When W₂S₃Se (#26) is calculated with SevenNet-0+D3(BJ) (machine-learned potential), the cell volume V is 217.1 Å³ and the number of formula units Z is 2.
When zirconium carbosulfide MAX phase is calculated with PBEsol, the volume of the unit cell (Z = 2) is 120.2 Å³ and the volume per atom is 15.03 Å³.
When LiMnWCl₆ (#149) is calculated with r2SCAN+U, the unit-cell volume is 212.9 Å³ and the number of formula units Z is 1.
When RaNiO₂ (#63) is calculated with r2SCAN+rVV10, the cell volume (16 atoms) is 262.6 Å³.
We ran HSE06 on Co4Al4SiGe (C2/m) and found that its volume of the unit cell is 255.2 Å³ and its number of formula units Z is 2.
We ran r2SCAN on Ti6Ga2O (Fm-3m) and found that its conventional cell volume is 529.6 Å³ and its number of atoms in the cell is 36.
When fcc niobium is calculated with GFN1-xTB (tight binding), the cell volume V is 76.72 Å³ and the number of atoms in the cell is 4.
We ran r2SCAN on RaSrSTe (#160) and found that its conventional cell volume (hexagonal axes) is 442.5 Å³ and its number of atoms in the cell is 12.
When rock-salt zirconium monosulfide (#225) is calculated with PBEsol, the cell volume (Z = 4) is 138.0 Å³.
When Cs3Ge2Cl7 (I4/mmm) is calculated with r2SCAN+rVV10, the unit cell volume (24 atoms) is 750.0 Å³ and the volume per atom is 31.25 Å³.
We ran TM on Sc3CoAl3SiGe (P-6) and found that its volume of the unit cell is 146.8 Å³ and its number of atoms in the cell is 9.
When SrNi₂As₂ (#139) is calculated with MACE-MPA-0 (machine-learned potential), the unit cell volume is 179.5 Å³ and the number of atoms in the cell is 10.
When TaSi (P213) is calculated with r2SCAN, the unit cell volume (8 atoms) is 126.2 Å³.
When Ta₂WIr (#225) is calculated with HSE06, the volume of the conventional unit cell (16 atoms) is 260.9 Å³.
When B₆N₅As (#38) is calculated with PBE+D3(BJ), the unit cell volume (24 atoms) is 241.0 Å³.
We ran r2SCAN+rVV10 on Tl₂CdSnSe₄ (#125) and found that its unit cell volume (Z = 2) is 445.4 Å³.
We ran LDA on WGe (#198) and found that its cell volume V is 119.0 Å³, its number of atoms in the cell is 8 and its volume per atom is 14.87 Å³.
We ran PBEsol on W₃Mo₆Mn₂Cr (#44) and found that its unit cell volume is 342.9 Å³ and its number of atoms in the cell is 24.
We ran PET-OMAD-S (machine-learned potential) on MgCd₂S₃ (#156) and found that its unit cell volume is 144.0 Å³ and its number of formula units Z is 1.
We ran r2SCAN on LaTcRhSi₂ (#119) and found that its volume of the unit cell (10 atoms) is 180.6 Å³ and its volume per atom is 18.06 Å³.
When HfZrS3Se (Pm) is calculated with PBE+D3(BJ), the conventional cell volume is 134.4 Å³, the number of formula units Z is 1 and the volume per atom is 22.40 Å³.
When Pd₁₄SbAs (#38) is calculated with r2SCAN, the cell volume is 489.9 Å³, the number of formula units Z is 2 and the volume per atom is 15.31 Å³.
When L12 Fe3Pt (Pm-3m) is calculated with MEAM (force field), the cell volume is 50.44 Å³ and the number of atoms in the cell is 4.
We ran r2SCAN+rVV10 on Rb₃NaCuI₅ (#44) and found that its volume of the unit cell is 760.4 Å³ and its number of atoms in the cell is 20.
When Ca₂MgTeO₆ (#12) is calculated with SevenNet-0+D3(BJ) (machine-learned potential), the cell volume (Z = 2) is 236.4 Å³.
We ran SevenNet-l3i5 (machine-learned potential) on Zr₃GaC (#63) and found that its cell volume (Z = 4) is 360.7 Å³.
We ran PET-MAD-S 1.6 (machine-learned potential) on GaIn₃As₄ (#160) and found that its unit cell volume (hexagonal axes, 24 atoms) is 649.1 Å³ and its volume per atom is 27.04 Å³.
We ran rVV10 on orthorhombic silicon disulfide and found that its volume of the unit cell (Z = 4) is 290.9 Å³.
When YRh₂Zn₃ (#191) is calculated with r2SCAN, the cell volume V (6 atoms) is 99.00 Å³.
When Ti₄AlSi₇ (#25) is calculated with r2SCAN, the cell volume V is 172.0 Å³ and the number of formula units Z is 1.
When zirconium ditelluride (#205) is calculated with MACE-MPA-0 (machine-learned potential), the unit cell volume is 367.5 Å³ and the number of atoms in the cell is 12.
We ran HISS on Hf₃ZrMo₂Si₄ (#38) and found that its cell volume V is 330.6 Å³ and its number of formula units Z is 2.